{"compound": "Au2NaTl", "space_group": "Cmcm, no. 63", "method": "r²SCAN", "ρ [g/cm3]": 11.14, "E_compound − E_competing phases [meV atom⁻¹]": 124, "cohesive energy [eV atom⁻¹]": 2.67, "N(E_F) [per eV per atom]": 0.31}
{"compound": "amorphous Si83Sr17 oxynitride with 63% N", "method": "r2SCAN+rVV10", "remark": "a learned potential made the glass", "mass density [g/cm3]": 3.190, "modulus of elasticity [GPa]": 143.828, "mean coordination of the cations": 4.496, "bond length averaged over all bonds [Å]": 1.977, "energy of formation from the elements [eV atom⁻¹]": -1.793}
{"compound": "KGd4H3Br8", "space_group": "P-6m2", "method": "r²SCAN", "ρ [g/cm3]": 4.76, "E_compound − E_competing phases [meV atom⁻¹]": 40, "cohesive energy [eV atom⁻¹]": 3.87}
{"compound": "CaLuMn4Si4", "space_group": "P4/mmm, no. 123", "method": "r²SCAN", "ρ [g/cm3]": 5.43, "E_compound − E_competing phases [meV atom⁻¹]": 21, "cohesive energy [eV atom⁻¹]": 4.33, "N(E_F) [per eV per atom]": 0.55}
{"compound": "Ru3As2", "space_group": "P2/m", "method": "r2SCAN+rVV10", "ρ [g/cm3]": 9.90, "E_compound − E_competing phases [meV atom⁻¹]": 85, "cohesive energy [eV atom⁻¹]": 5.44, "N(E_F) [per eV per atom]": 0.41}
{"compound": "Cs2GeTe3", "space_group": "Cmc21", "method": "r2SCAN+rVV10", "ρ [g/cm3]": 3.90, "E_compound − E_competing phases [meV atom⁻¹]": 134, "cohesive energy [eV atom⁻¹]": 2.87}
{"compound": "Ge3As6S", "space_group": "P21/m", "method": "r2SCAN+rVV10", "ρ [g/cm3]": 4.58, "E_compound − E_competing phases [meV atom⁻¹]": 23, "cohesive energy [eV atom⁻¹]": 3.45}
{"compound": "GeTeS", "space_group": "P21/c", "observed": "GeTeS (α): density = 5.1 g/cm³", "method": "r2SCAN+rVV10", "ρ [g/cm3]": 4.36, "E_compound − E_competing phases [meV atom⁻¹]": 12, "cohesive energy [eV atom⁻¹]": 3.42}
{"compound": "MgCr7(SO4)12", "space_group": "P1", "method": "r2SCAN+U", "ρ [g/cm3]": 3.02}
{"compound": "non-crystalline Si0.94Al0.06O1.609N0.24", "method": "r2SCAN+rVV10", "remark": "a learned potential made the glass", "mass density [g/cm3]": 2.41}
{"compound": "non-crystalline 70.1SiO2·26B2O3·3.9Li2O", "method": "r2SCAN+rVV10", "remark": "a learned potential made the glass", "mass density [g/cm3]": 2.18}
{"compound": "AuBi4NiSn2", "space_group": "P2_1/m, no. 11", "method": "r2SCAN+rVV10", "ρ [g/cm3]": 10.01, "E_compound − E_competing phases [meV atom⁻¹]": 33, "cohesive energy [eV atom⁻¹]": 3.31, "N(E_F) [per eV per atom]": 0.33}
{"compound": "PdPtSb2Sr2", "space_group": "Pc, no. 7", "method": "r²SCAN", "ρ [g/cm3]": 7.401, "average nearest-neighbor distance ⟨d_NN⟩ [Å]": 2.894, "lattice parameter a [Å]": 6.382, "b-axis lattice constant [Å]": 6.386, "unit cell dimension c [Å]": 8.549, "β (conventional cell) [degrees]": 111.9}
{"compound": "Co4Cr3", "space_group": "I4/mmm, no. 139", "method": "r²SCAN", "ρ [g/cm3]": 8.211, "average nearest-neighbor distance ⟨d_NN⟩ [Å]": 2.424, "lattice parameter a [Å]": 2.838, "unit cell dimension c [Å]": 19.67, "average Co-site bond length (14 nearest neighbors) [Å]": 2.614}
{"compound": "CsNaS", "space_group": "P4/nmm, no. 129", "method": "r2SCAN+rVV10", "ρ [g/cm3]": 3.52, "E_compound − E_competing phases [meV atom⁻¹]": -48, "cohesive energy [eV atom⁻¹]": 2.99}
{"compound": "Ba3O15Os5", "space_group": "P4/mbm, no. 127", "method": "r²SCAN", "ρ [g/cm3]": 8.93, "E_compound − E_competing phases [meV atom⁻¹]": 60, "cohesive energy [eV atom⁻¹]": 5.61, "N(E_F) [per eV per atom]": 0.19}
{"compound": "amorphous Ge46Sb19As5Te30", "method": "r2SCAN+rVV10", "remark": "a learned potential made the glass", "mass density [g/cm3]": 5.57}
{"compound": "AuFeV", "space_group": "P4/nmm, no. 129", "method": "GGA-PBEsol", "ρ [g/cm3]": 12.41, "E_compound − E_competing phases [meV atom⁻¹]": 91, "N(E_F) [per eV per atom]": 0.87}
{"compound": "CuScS2", "space_group": "P63/mmc", "method": "r²SCAN", "ρ [g/cm3]": 3.30, "E_compound − E_competing phases [meV atom⁻¹]": 96, "cohesive energy [eV atom⁻¹]": 4.84}
{"compound": "karrooite (magnesium dititanate)", "space_group": "Cmcm, no. 63", "observed": "density = 3.66 g/cm³ (theoretical full density)", "method": "r2SCAN+U", "ρ [g/cm3]": 3.64, "E_compound − E_competing phases [meV atom⁻¹]": -1}
{"compound": "BiLuOV", "space_group": "Pmma, no. 51", "method": "r²SCAN", "ρ [g/cm3]": 8.916, "average nearest-neighbor distance ⟨d_NN⟩ [Å]": 2.324, "lattice parameter a [Å]": 6.165, "b-axis lattice constant [Å]": 4.062, "unit cell dimension c [Å]": 6.707, "average Bi-site bond length (7 nearest neighbors) [Å]": 3.043}
{"compound": "Al2MnRh", "space_group": "P4/mmm, no. 123", "method": "r²SCAN", "ρ [g/cm3]": 6.56, "cohesive energy [eV atom⁻¹]": 4.67, "N(E_F) [per eV per atom]": 0.322}
{"compound": "NiRh3", "space_group": "I4/mmm, no. 139", "method": "r²SCAN", "ρ [g/cm3]": 11.67, "E_compound − E_competing phases [meV atom⁻¹]": 16, "cohesive energy [eV atom⁻¹]": 5.23, "N(E_F) [per eV per atom]": 1.05}
{"compound": "SrNi2O4", "space_group": "P21/m", "method": "r2SCAN+U", "ρ [g/cm3]": 5.30, "E_compound − E_competing phases [meV atom⁻¹]": 78}